r2SCAN run on La3MnGaS7 (space group P63) finished: 50 K vibrational entropy = 41 J/(mol K), 100 K vibrational entropy = 127 J/(mol K), 200 K vibrational entropy = 278 J/(mol K), 298 K vibrational entropy = 385 J/(mol K), 600 K vibrational entropy = 586 J/(mol K), 1000 K vibrational entropy = 737 J/(mol K)
r2SCAN run on Ba1 F1 O6 P1 U1 (space group P2_1/c) finished: 50 K vibrational entropy = 27 J/(mol K), 100 K vibrational entropy = 77 J/(mol K), 200 K vibrational entropy = 164 J/(mol K), 298 K vibrational entropy = 231 J/(mol K), 600 K vibrational entropy = 375 J/(mol K), 1000 K vibrational entropy = 494 J/(mol K)
r2SCAN+rVV10 run on PTeSe3 (space group P21/c) finished: 50 K vibrational entropy = 47.0 J/(mol K), 100 K vibrational entropy = 95.0 J/(mol K), 200 K vibrational entropy = 161.5 J/(mol K), 298 K vibrational entropy = 206.0 J/(mol K), 600 K vibrational entropy = 289.0 J/(mol K), 1000 K vibrational entropy = 352.0 J/(mol K)
r2SCAN run on YAgW2O8 (space group P2/c) finished: 50 K vibrational entropy = 30 J/(mol K), 100 K vibrational entropy = 85 J/(mol K), 200 K vibrational entropy = 188 J/(mol K), 298 K vibrational entropy = 270 J/(mol K), 600 K vibrational entropy = 449 J/(mol K), 1000 K vibrational entropy = 593 J/(mol K)
r2SCAN run on cesium hexafluoroiridate(IV) (Cs2IrF6) (space group P-3m1) finished: 50 K vibrational entropy = 55.8 J/(mol K), 100 K vibrational entropy = 126.0 J/(mol K), 200 K vibrational entropy = 233.1 J/(mol K), 298 K vibrational entropy = 307.8 J/(mol K), 600 K vibrational entropy = 454.5 J/(mol K), 1000 K vibrational entropy = 566.1 J/(mol K)
r2SCAN+rVV10 run on ordered Mg0.5Zn0.5Te (space group R3m) finished: 50 K vibrational entropy = 13.8 J/(mol K), 100 K vibrational entropy = 32.8 J/(mol K), 200 K vibrational entropy = 60.6 J/(mol K), 298 K vibrational entropy = 79.2 J/(mol K), 600 K vibrational entropy = 113.0 J/(mol K), 1000 K vibrational entropy = 138.4 J/(mol K)
r2SCAN+U run on C2 Mn1 O6 Zn1 (space group R-3) finished: 50 K vibrational entropy = 8 J/(mol K), 100 K vibrational entropy = 38 J/(mol K), 200 K vibrational entropy = 107 J/(mol K), 298 K vibrational entropy = 163 J/(mol K), 600 K vibrational entropy = 291 J/(mol K), 1000 K vibrational entropy = 403 J/(mol K)
r2SCAN run on CsHSeO4 (space group P21/c) finished: 50 K vibrational entropy = 37.8 J/(mol K), 100 K vibrational entropy = 80.5 J/(mol K), 200 K vibrational entropy = 140.7 J/(mol K), 298 K vibrational entropy = 184.1 J/(mol K), 600 K vibrational entropy = 277.9 J/(mol K), 1000 K vibrational entropy = 357.0 J/(mol K)